When the tetragonal Mg$_4$Ca$_5$Sr(110) surface (P4/mmm) (slab thickness = 8.4 Å) is calculated with GGA-PBEsol, the work function is 3.0 eV. We ran r²SCAN on Li2LaLuPd2Sn2 (P-4m2) and found that its volume is 20 Å³ per atom. We ran r²SCAN on Na6CrF12 (P-1) (remark: the magnetic order is undecided) and found that its net magnetic moment is 0.0 μB per atom. We ran r²SCAN on Sb occupying the Si site at the SiO$_2$/Si(001) boundary, abrupt model (impurity sheet density 1.69×10¹⁴ cm⁻²) (remark: a nearly equal site gives another shift; an idealized interface; this method failed its lab check) and found that its segregation energy (from the interior of Si) is 0.13 eV. We ran r²SCAN+rVV10 on trigonal YErCBr$_2$ (P3m1) and found that its electron density of states mass is 1.6 m_e, its effective density of conduction states at 300 K is 5e+19 per cm³, its distance to the next conduction band is 3.34 eV, its hole mass is 2.0 m_e, its hole density of states mass is 4.9 m_e and its effective density of valence states at 300 K is 2.7e+20 per cm³. We ran r²SCAN on cubic Al$_{12}$Ti (Im$\bar{3}$) and found that its interband ε2 (3 eV) is 19 and its interband ε2 (5 eV) is 4.6. We ran r²SCAN+rVV10 on tetragonal MgCs$_2$Br$_4$ (I4/mmm) and found that its calculated band gap is 4.5 eV. When the orthorhombic ZnCo$_2$Y$_6$(101) surface (Immm) (outermost layer Zn, subsurface YCo and, on the other side, outermost layer YCo, subsurface 2 Y) is calculated with r²SCAN, the mean surface energy is 1.16 J/m² and the mean tensile surface stress averaged over directions is 0.8 N/m.